compound; space group; case; functional; remark; result
monoclinic ZnFe(PO4)2; P21/m; temp. 600 K; r²SCAN+U; -; "ω at 50% κ_ph accumulation 54 cm-1; ω at 90% κ_ph accumulation 179 cm-1"
CsCl-type TaW; -; -; r2SCAN meta-GGA; -; "reflectance at 450 nm 48 %; reflectance at 550 nm 47 %; reflectance at 633 nm 53 %; reflectance at 650 nm 56 %"
monoclinic CaSc3Zr2N6; C2/m; -; r2SCAN meta-GGA; -; "calcium electric field gradient (V_zz) -1.11 ×10²¹ V/m²; asymmetry parameter η of the Ca EFG tensor 0.01; abs(C_Q) for Ca 1.09 MHz; highest zero-field quadrupole resonance frequency of the Ca nuclei 0.234 MHz; zirconium electric field gradient (V_zz) -3.11 ×10²¹ V/m²; asymmetry parameter η of the Zr EFG tensor 0.07"
trigonal NbSn4S8Se2; P-3m1; antimony-for-tin substitution (next to 3 S and 3 Se), sublattice concentration 1/16; PET-OMat-S (machine-learned potential); doubtful: it includes the strain energy of another functional's geometry; ΔE_sub 0.76 eV